First-principles data

| Compound | Symmetry | Functional | Remark | Pugh's ductility index (B/G) | Longitudinal sound velocity [km s⁻¹] | Transverse elastic wave velocity v_t [km s⁻¹] | Average sound velocity [km s⁻¹] | Debye temperature T_D [K] | κ_min [W/m·K] |
|---|---|---|---|---|---|---|---|---|---|
| AgTaO₃ (silver tantalum oxide) | R3̄c, #167 | DFT (r2SCAN) | - | 2.39 | 5.73 | 2.97 | 3.32 | 431 | 1.2 |
| LaCuS₂ (lanthanum copper sulfide) | P2₁/c, #14 | DFT (r2SCAN) | - | 1.83 | 4.81 | 2.70 | 3.01 | 326 | 0.75 |
| Hf₂CoCuGe₂ (hafnium cobalt copper germanide) | P3m1, #156 | DFT (r2SCAN) | metallic, and in good metals electrons carry most of the heat | 1.71 | 5.00 | 2.86 | 3.18 | 379 | 0.95 |
| SrBiAuTe₃ (strontium bismuth gold telluride) | P2₁/m, #11 | r2SCAN+rVV10 | - | 2.44 | 2.75 | 1.42 | 1.59 | 149 | 0.31 |
| LaCrRuO6 | P-1 | r2SCAN+U | - | 2.94 | 6.28 | 3.04 | 3.42 | 433 | 1.2 |
| Sr₂PdCuAl₄ intermetallic | Amm2, #38 | DFT (r2SCAN) | metallic, and in good metals electrons carry most of the heat | 1.50 | 4.95 | 2.94 | 3.26 | 346 | 0.77 |
| Sr2MnMoO6 | P21/c | r2SCAN+U | - | 2.16 | 6.35 | 3.40 | 3.80 | 483 | 1.3 |
| AuK₅O₂Se | P4/mmm, #123 | r2SCAN+rVV10 | - | 2.17 | 3.72 | 1.99 | 2.22 | 218 | 0.47 |
| Sr₂NiZn₃Ge₄ (strontium nickel zinc germanide) | P4̄m2, #115 | DFT (r2SCAN) | metallic, and in good metals electrons carry most of the heat | 2.13 | 4.32 | 2.32 | 2.59 | 287 | 0.69 |
| AgMn₄S₈ (silver manganese sulfide) | F4̄3m, #216 | DFT (r2SCAN) | metallic, and in good metals electrons carry most of the heat | 2.59 | 4.90 | 2.47 | 2.77 | 309 | 0.77 |
| CaMnOSe | Cmc21 | DFT (r2SCAN) | - | 2.16 | 5.11 | 2.73 | 3.05 | 338 | 0.81 |
| Ca₂Rh₄ZnGa₃ intermetallic | P4̄m2, #115 | DFT (r2SCAN) | metallic, and in good metals electrons carry most of the heat | 3.60 | 4.69 | 2.11 | 2.38 | 271 | 0.72 |